{"compound": "Pd2Yb", "space_group": "#227", "method": "r2SCAN-L", "unit cell volume (24 atoms) [Å³]": 442.7, "volume per atom [Å³]": 18.44}
{"compound": "Pt4IrCo", "space_group": "#65", "method": "PBEsol", "volume of the unit cell [Å³]": 170.6, "number of atoms in the cell": 12, "volume per atom [Å³]": 14.21}
{"compound": "SrCdF4", "space_group": "P4/mmm", "method": "PBEsol", "unit-cell volume [Å³]": 86.69, "number of formula units Z": 1, "volume per atom [Å³]": 14.45}
{"compound": "CuLi", "space_group": "#221", "method": "LAK", "cell volume V [Å³]": 25.91, "number of atoms in the cell": 2, "volume per atom [Å³]": 12.95}
{"compound": "In2BiLaO6", "space_group": "#31", "method": "PBEsol", "volume of the conventional unit cell (20 atoms) [Å³]": 276.0}
{"compound": "rock-salt TiN", "space_group": "Fm-3m", "method": "SCAN", "volume of the conventional unit cell [Å³]": 75.91, "number of formula units Z": 4}
{"compound": "Ge2STe", "space_group": "Pmc21", "method": "r2SCAN+rVV10", "unit-cell volume [Å³]": 198.9, "number of formula units Z": 2}
{"compound": "NiBiPb6TlSi6O21", "space_group": "#161", "method": "r2SCAN", "volume of the conventional unit cell (hexagonal axes, Z = 6) [Å³]": 3199}
{"compound": "Te3SO12", "space_group": "#2", "method": "r2SCAN+D4", "unit cell volume [Å³]": 765.4, "number of formula units Z": 4, "volume per atom [Å³]": 11.96}
{"compound": "VHgAgO4", "space_group": "#5", "method": "r2SCAN", "unit cell volume [Å³]": 397.3, "number of atoms in the cell": 28}
{"compound": "KNbO3", "space_group": "Pm-3m", "method": "PBEsol", "unit cell volume (5 atoms) [Å³]": 63.33, "volume per atom [Å³]": 12.67}
{"compound": "TaZr2C3", "space_group": "#71", "method": "PET-OMAD-S (machine-learned potential)", "volume of the conventional unit cell [Å³]": 144.2, "number of formula units Z": 2}
{"compound": "K5Mn2Tl11", "space_group": "Amm2", "method": "PBE", "cell volume V [Å³]": 1266, "number of atoms in the cell": 36}
{"compound": "A15 Ta3Ge", "space_group": "#223", "method": "MACE-MPA-0 (machine-learned potential)", "unit-cell volume [Å³]": 133.3, "number of atoms in the cell": 8}
{"compound": "SnGe3O8", "space_group": "#148", "method": "PBEsol", "conventional cell volume (hexagonal axes, 36 atoms) [Å³]": 334.8}
{"compound": "Mg2GeO4", "space_group": "Fd-3m", "method": "r2SCAN+U+rVV10", "cell volume V [Å³]": 557.2, "number of formula units Z": 8, "volume per atom [Å³]": 9.950}
{"compound": "cesium lead fluoride", "space_group": "#99", "method": "r2SCAN+rVV10", "cell volume [Å³]": 109.4, "number of atoms in the cell": 5, "volume per atom [Å³]": 21.87}
{"compound": "SiGe", "space_group": "P-3m1", "method": "PBE", "cell volume [Å³]": 264.9, "number of formula units Z": 6, "volume per atom [Å³]": 22.07}
{"compound": "Mo2MnCsO8", "space_group": "#12", "method": "r2SCAN+U", "conventional cell volume (24 atoms) [Å³]": 458.6, "volume per atom [Å³]": 19.11}
{"compound": "Fe5Ge", "space_group": "#164", "method": "PBEsol", "volume of the unit cell [Å³]": 66.79, "number of formula units Z": 1}
{"compound": "InSc2Si", "space_group": "#38", "method": "r2SCAN", "unit cell volume (8 atoms) [Å³]": 169.6}
{"compound": "AuPdTa", "space_group": "#40", "method": "r2SCAN", "unit cell volume [Å³]": 195.7, "number of atoms in the cell": 12, "volume per atom [Å³]": 16.31}
{"compound": "CoKO2", "space_group": "#129", "method": "r2SCAN", "cell volume V (Z = 2) [Å³]": 113.4}
{"compound": "Bi2InCa", "space_group": "#123", "method": "r2SCAN+rVV10", "unit-cell volume (Z = 1) [Å³]": 115.5}
{"compound": "ZnIr2Fe", "space_group": "#225", "method": "r2SCAN", "conventional cell volume (16 atoms) [Å³]": 215.2, "volume per atom [Å³]": 13.45}
{"compound": "C4S6", "space_group": "#14", "method": "r2SCAN+rVV10", "unit cell volume (Z = 2) [Å³]": 379.6}
{"compound": "YScInN3", "space_group": "Pmmm", "method": "LDA", "cell volume (Z = 2) [Å³]": 149.4, "volume per atom [Å³]": 12.45}
{"compound": "GaRu3", "space_group": "#139", "method": "PBEsol", "unit cell volume (Z = 2) [Å³]": 107.9}
{"compound": "Bi2RuCa6", "space_group": "#14", "method": "r2SCAN", "unit cell volume (18 atoms) [Å³]": 596.0}
{"compound": "Pd3InCdSi", "space_group": "#160", "method": "HSE03", "cell volume (hexagonal axes) [Å³]": 300.4, "number of atoms in the cell": 18}
{"compound": "RuTi2Si2", "space_group": "#12", "method": "TM", "unit cell volume (Z = 2) [Å³]": 145.5}
{"compound": "Ti3Ga3C", "space_group": "Fd-3m", "method": "r2SCAN", "unit-cell volume [Å³]": 1570, "number of formula units Z": 16}